Compound; Space group; Case; Method; Result
CuMg2Ni; P4/mmm; -; r2SCAN meta-GGA; net magnetic moment 0.0 μB/atom
NiAuSe4; P2/m; -; r2SCAN meta-GGA; net magnetic moment 0.2 μB/atom
RuPt5; P4/mmm; -; r2SCAN meta-GGA; "shear modulus 89.1 GPa; Young's modulus 242 GPa; Poisson ratio 0.36; density 19.9 g/cm³; hydrostatic bulk modulus 282 GPa; universal anisotropy index 0.13"
MgSnN2; Pna21; Mg on Sn's site; HSE06 hybrid DFT; "transition level above valence band (-1/-2) 1.30 eV; transition level below conduction band (-1/-2) 0.97 eV"